Bi₂SbAs₃ [No. 59] by r2SCAN+rVV10 -> energy above the convex hull 61 meV/atom, atomization energy per atom 2.82 eV atom⁻¹, density of states at the Fermi energy 0.13 per eV per atom, Sommerfeld constant without mass enhancement 1.86 mJ/(mol K²), density ρ 8.15 g/cm3, ΔH_f (incl. SOC) 0.058 eV atom⁻¹
Ir₅MnSc₂B₂ [No. 127] by r2SCAN -> energy above the convex hull 0.0 meV/atom, atomization energy per atom 6.79 eV atom⁻¹, density of states at the Fermi energy 0.28 per eV per atom, Sommerfeld constant without mass enhancement 6.6 mJ/(mol K²), density ρ 13.97 g/cm3, ΔH_f (incl. SOC) -0.842 eV atom⁻¹
Mo₂VO₆ [No. 136] by harmonic phonons in HSE06 (with PBEsol+U's Born charges) -> vibrational contribution to the entropy at T = 298 K at the HSE06 level 144.9 J/(mol K), C_V (298 K, harmonic, HSE06) 165.6 J/(mol K), high-to-low edge ratio of the lowest-lying vibrational band gap with the HSE06 hybrid functional (1 for a gapless spectrum) 1.02, highest zone-centre mode wavenumber from HSE06 neglecting LO/TO splitting 872 cm⁻¹, minimum phonon frequency ω_min from the HSE06 hybrid functional (negative if imaginary, otherwise 0) 0 cm⁻¹, lowest zone-center optical phonon frequency (HSE06, imaginary shown as negative) 135 cm⁻¹
AlCuNiZr [No. 216], (001) biaxial strain, ε = -0.75% by PBEsol+DMFT -> γ_el 4.400 mJ/(mol K²)
Cs2BeF4 [Pnma] by r2SCAN -> lattice vibrational entropy at 50 K 41.3 J/(mol K), lattice vibrational entropy at 100 K 97.3 J/(mol K), lattice vibrational entropy at 200 K 175.7 J/(mol K), lattice vibrational entropy at 298 K 230.3 J/(mol K), lattice vibrational entropy at 600 K 339.5 J/(mol K), lattice vibrational entropy at 1000 K 425.6 J/(mol K)
Ba2Pt4ZnGa3 [P-4m2] by r2SCAN -> energy above the convex hull 34 meV/atom, atomization energy per atom 4.52 eV atom⁻¹, density of states at the Fermi energy 0.44 per eV per atom, Sommerfeld constant without mass enhancement 10.4 mJ/(mol K²), density ρ 10.56 g/cm3, ΔH_f (incl. SOC) -0.808 eV atom⁻¹
AlInCa₂ [No. 38] by r2SCAN -> energy above the convex hull 52 meV/atom, atomization energy per atom 2.95 eV atom⁻¹, density of states at the Fermi energy 0.41 per eV per atom, Sommerfeld constant without mass enhancement 3.88 mJ/(mol K²), density ρ 3.21 g/cm3
MnPd4Ag [Pmmm] by r2SCAN -> energy above the convex hull 37 meV/atom, atomization energy per atom 3.98 eV atom⁻¹, density of states at the Fermi energy 0.39 per eV per atom, Sommerfeld constant without mass enhancement 5.58 mJ/(mol K²), density ρ 10.66 g/cm3
Cu3Au-type Ni₃Pt by PBEsol+DMFT -> γ_el 38.112 mJ/(mol K²)
Al₃Ti₂Zr [No. 65] by r2SCAN -> energy above the convex hull 21 meV/atom, atomization energy per atom 4.76 eV atom⁻¹, density of states at the Fermi energy 0.48 per eV per atom, Sommerfeld constant without mass enhancement 6.78 mJ/(mol K²), density ρ 4.30 g/cm3
Pt₂ZrScSr [No. 119] by r2SCAN -> energy above the convex hull 47 meV/atom, atomization energy per atom 5.55 eV atom⁻¹, density of states at the Fermi energy 0.91 per eV per atom, Sommerfeld constant without mass enhancement 10.75 mJ/(mol K²), density ρ 8.66 g/cm3, ΔH_f (incl. SOC) -0.971 eV atom⁻¹
Gd2Ir2O7 [Fd-3m] by r2SCAN -> lattice vibrational entropy at 50 K 19 J/(mol K), lattice vibrational entropy at 100 K 62 J/(mol K), lattice vibrational entropy at 200 K 151 J/(mol K), lattice vibrational entropy at 298 K 228 J/(mol K), lattice vibrational entropy at 600 K 394 J/(mol K), lattice vibrational entropy at 1000 K 527 J/(mol K)